Computed values

MgZrInGa in Pmmm, no. 47 | r2SCAN | real dielectric function ε1(633 nm): 8.0 | imaginary part of the dielectric function at 633 nm: 25
V₅Ru₆Rh in Immm, no. 71 | r2SCAN | real dielectric function ε1(633 nm): 9.1 | imaginary part of the dielectric function at 633 nm: 51